DFT results

GaV3O9 [C2/m] was studied in r2SCAN+U, where its unit-cell volume (Z = 4) equals 615.7 Å³ and its volume per atom equals 11.84 Å³.

Within r2SCAN meta-GGA, ZrOF2·6H2O [P2/m] is found to have a volume of the unit cell of 210.5 Å³ and a number of formula units Z of 1.

Ti6In2N [P-3m1] was studied in r2SCAN meta-GGA, where its unit cell volume equals 146.1 Å³, its number of atoms in the cell equals 9 and its volume per atom equals 16.23 Å³.

Within DFT (PBEsol), Ruddlesden-Popper strontium orthotitanate [I4/mmm] is found to have a volume of the conventional unit cell of 187.4 Å³ and a number of formula units Z of 2.

layered perovskite strontium pyroniobate [Cmc21] was studied in revPBE+D3, where its unit cell volume (44 atoms) equals 610.3 Å³.

Within SevenNet-l3i5+D3(BJ) (machine-learned potential), aluminum phosphate [I-4] is found to have a volume of the unit cell of 182.4 Å³, a number of atoms in the cell of 12 and a volume per atom of 15.20 Å³.

Within r2SCAN+U, Ti2TcO6 [P42/mnm] is found to have a unit cell volume (18 atoms) of 192.2 Å³.

Within HSE06 hybrid DFT, CsSiTe3 [P-1] is found to have a cell volume of 417.4 Å³, a number of atoms in the cell of 10 and a volume per atom of 41.74 Å³.

Y6PdIn2 [P-62m] was studied in PET-OMat-S (machine-learned potential), where its cell volume V equals 253.9 Å³ and its number of atoms in the cell equals 9.

Rh3Si [I4/mcm] was studied in r2SCAN meta-GGA, where its unit cell volume equals 213.3 Å³ and its number of atoms in the cell equals 16.

Within MACE-MPA-0 (machine-learned potential), ordered Ti2Mo0.5W0.5Cr3 [I4/mmm] is found to have a unit cell volume of 338.2 Å³, a number of atoms in the cell of 24 and a volume per atom of 14.09 Å³.

Within optPBE-vdW, NbRu2In [I4/mmm] is found to have a unit cell volume (Z = 2) of 130.7 Å³.

Within HSE06 hybrid DFT, cesium hexafluorotitanate [P-3m1] is found to have a unit cell volume (Z = 1) of 174.2 Å³ and a volume per atom of 19.36 Å³.

TaNbC2 [P4/mmm] was studied in DFT (PBE), where its unit cell volume equals 44.97 Å³, its number of atoms in the cell equals 4 and its volume per atom equals 11.24 Å³.

In2Ga2P3Sb [Cmm2] was studied in r2SCAN meta-GGA, where its unit cell volume (16 atoms) equals 399.5 Å³.

Within r2SCAN meta-GGA, HfNiP [P-6m2] is found to have a volume of the conventional unit cell of 42.78 Å³, a number of atoms in the cell of 3 and a volume per atom of 14.26 Å³.